First-principles data

(123) La₃Pd₇Ge₄ surface in Immm / r²SCAN (remark: on (123), S next to La, H to La and Pd) / H₂S dissociation barrier relative to the adsorbed molecule at the r2SCAN level: 0.04 eV / transition-state energy ETS for dissociative adsorption of H₂S (r²SCAN): -0.691 eV